DFT results

1. Sc2Pd3Si (P63/mmc): r2SCAN volume of the unit cell 197.2 Å³, number of formula units Z 2
2. InGa4Sb5 (No. 82): PBEsol volume of the unit cell 594.4 Å³, number of formula units Z 2, volume per atom 29.72 Å³
3. TlSiF5 (No. 44): r2SCAN volume of the unit cell (14 atoms) 258.3 Å³, volume per atom 18.45 Å³
4. InNO3 (R3m): PBEsol volume of the unit cell (hexagonal axes, 15 atoms) 242.4 Å³
5. BaCaSn (No. 62): HSE06 volume of the unit cell (12 atoms) 460.1 Å³
6. CaZnO2 (No. 156): r2SCAN+rVV10 volume of the unit cell 57.65 Å³, number of formula units Z 1
7. pyrochlore In2Ge2O7: HSE06 volume of the unit cell (Z = 8) 919.6 Å³
8. corundum-type Rh2O3: PBEsol volume of the unit cell (hexagonal axes, Z = 6) 314.2 Å³
9. Ag3VTe4 (No. 215): PBEsol volume of the unit cell (Z = 1) 246.4 Å³
10. RbLiS (No. 129): r2SCAN volume of the unit cell (6 atoms) 141.4 Å³
11. scheelite-type SrMoO4: PET-OMAD-S (machine-learned potential) volume of the unit cell (Z = 4) 344.6 Å³, volume per atom 14.36 Å³
12. Ba2Zn (No. 139): rev-vdW-DF2 volume of the unit cell 248.5 Å³, number of formula units Z 2
13. ScPd2Ga3 (No. 191): r2SCAN volume of the unit cell 98.76 Å³, number of formula units Z 1
14. V5Ru (No. 65): PBEsol volume of the unit cell (12 atoms) 154.5 Å³
15. Co2V2O7 (C2/m): PBEsol volume of the unit cell 251.8 Å³, number of formula units Z 2
16. Na2Se5 (C2/m): HSE06 volume of the unit cell 354.8 Å³, number of formula units Z 2, volume per atom 25.34 Å³